r2SCAN + spin-orbit coupling predicts that Tl₂CeMgSe₄ (thallium cerium magnesium selenide) [P2/m] has a spin-splitting energy ΔE (VB) of 0.00 meV, a coefficient α of the SOC-induced valence-band spin splitting of 0.00 eV Å, a CB spin splitting of 0.00 meV and a CB spin-splitting coefficient α of 0.00 eV Å.
r²SCAN gives YIr2Ga2 [P4/nmm] a color coordinate L* of 79, an a* (CIELAB colour) of 2, a b* coordinate in CIELAB colour space of 0.00 and a CIELAB chroma C* of 2.
r²SCAN predicts that the Ba-Sr-Ag compound Ba₂SrAg [P4mm] has an EFG asymmetry (Sr) of 0.00 and an EFG asymmetry (Ag) of 0.00.
r²SCAN gives TiSnSe (titanium tin selenide) [P4/nmm] a Vzz at the Se nucleus of -5.53 ×10²¹ V/m² and an EFG asymmetry (Se) of 0.00.
r2SCAN and r2SCAN+rVV10 gives K₂C₄O₂S₂·2H₂O [P2₁/c] a static εr of 6.
r2SCAN with HSE06 band edges predicts that interstitial Hg in Hg2P2O7·2H2O [P-1] (remark: further charges may be stable) has a Franck–Condon shift for electron capture at charge +1 of 1.55 eV, a mean phonon energy of the q → q − 1 electron-capture transition with q = +1 of 41 meV, a classical activation energy for non-radiative electron capture by a centre of charge +1 of 0.09 eV and an emission linewidth at 300 K for electron capture by the +1 charge state of 0.73 eV.
r2SCAN+U predicts that Rb₃CrV₂O₈ (rubidium chromium vanadium oxide) [P3̄m1] has an energy above the hull (EAH) of 14 meV/atom and a volumetric mass density of 4.09 g/cc.
SCAN+rVV10 gives NbSi₂O₆ [P3̄1m] (uniaxial strain ε = +1.5% along [0001]) a DOS within ~0.2 eV of EF of 0.646 states/eV per atom, a strain energy Es of 2.084 meV/atom and a uniaxial stress (tension positive) of 4.914 GPa.
r²SCAN predicts that Rb₃PdH₅ (rubidium palladium hydride) [P4/mbm] has an rms vibrational amplitude of rubidium along a single axis at T = 0 K of 0.061 Å, an rms vibrational amplitude of palladium along a single axis at T = 0 K of 0.049 Å and an rms vibrational amplitude of hydrogen along a single axis at T = 0 K of 0.168 Å.
r²SCAN predicts that the (011̄2) surface of Co₃RhSn₃Ge₃Te₆ [R3̄] (spin polarization neglected) (remark: may be polar) has an E_surf of 0.9 J/m².
r2SCAN+D3(BJ) gives ordered Hf₀.₆Ti₀.₄S₂ [C2/m] (remark: doubtful) an average electron effective mass of 0.84 m₀.
MACE-MPA-0 (machine-learned potential) predicts that the Mo-Ni compound MoNi₂ [P6/mmm] has a minimum optical phonon frequency ω_min at the Γ point (imaginary modes negative) of 109.9 1/cm.
r2SCAN+U gives BiCoRuO₆ (bismuth cobalt ruthenium oxide) [P312] (600 K) (remark: metallic, and in good metals electrons carry most of the heat; the lattice part leaves out scattering by electrons, so may be too high) an intragranular κ_lat along the a axis (grain size 100 nm) of 2.4 W m⁻¹ K⁻¹, a lattice thermal conductivity along the b axis within a single 100 nm grain of 2.4 W m⁻¹ K⁻¹ and a lattice thermal conductivity along the c axis within a single 100 nm grain of 1.9 W m⁻¹ K⁻¹.
G₀W₀@r2SCAN, with spin-orbit coupling where it matters, averaged at 300 K, over all directions gives Aurivillius-phase calcium bismuth tantalate [Cmc2₁] a direction-averaged hole mass from G0W0 of 4.73 m₀.
r2SCAN with HSE06 band edges predicts that niobium substituting for hafnium (Nb_Hf) in ordered Hf₀.₅Ti₀.₅O₂ [P1̄] has an emission linewidth at 300 K for hole capture by the 0 charge state of 0.55 eV.
HSE predicts that the (010) surface of In₄NP₂As [Cm] (6.0 Å thick) (remark: doubtful: it includes the strain energy of another functional's geometry) has an E_surf of 0.6 J/m².
r²SCAN predicts that KNaCmF6 [P-3] has an effective valence band density of states (300 K) of 7e+20 cm^-3, a valence-band separation Ev1 − Ev2 within the VBM spin channel of 0.00 eV and an absolute VBM↑–VBM↓ separation of 0.68 eV.
r2SCAN+rVV10 shifted to the HSE06 gap gives Th(C₂O₄)₂·4H₂O [C2/c] a n (E ∥ b, λ = 589 nm) of 1.60, a 589 nm refractive index along an indicatrix axis inclined at 16° to a of 1.63 and a refractive index at 43° from [001] at a wavelength of 589 nm of 1.70.
PBE+D3 predicts that C15 CePt₂ has an E_form of -1.0 eV atom⁻¹.
r²SCAN predicts that K₃Tl₃ZnF₈ (potassium thallium zinc fluoride) [R3̄m] has an effective hole mass parallel to the ab plane of 13 m₀ and a mh* (∥ c) of 12 m₀.
HSE predicts that Nd₂OSeF₂ [P6₃/m] has an electronic dielectric constant of 4.28, an optical refractive index of 2.07, a n_max − n_min of 0.167, a sub-bandgap reflectance of 0.121 and an electronic polarizability of 13.4 Å³ per formula unit.
r²SCAN predicts that ScOsO₄ (scandium osmium oxide) [P2₁/c] has a largest site-resolved magnetic moment of 1.14 Bohr magnetons, a volume magnetization μ0M of 0.00 T and a ferromagnetic stabilization energy relative to the lowest competing magnetic order of -267 meV per magnetic atom.
r2SCAN+U predicts that NiCo3F12 [C2/c] has an elastic shear modulus of 39 GPa and a Young's modulus of 88 GPa.
HSEsol predicts that BaZnGe (barium zinc germanide) [P6₃/mmc] (+1.6% biaxial strain parallel to (0001)) has a minimum optical phonon frequency ω_min at the Γ point (imaginary modes negative) of 66.90 1/cm.